Mg4MnS5 in C2/m, #12 by r2SCAN meta-GGA → cell volume 352.0 Å³, number of formula units Z 2